formula & space group & method & volume of the unit cell [Å³] & number of atoms in the cell \\
\hline
Pb3O4 & P42/mbc & r2SCAN & 525.3 & 28 \\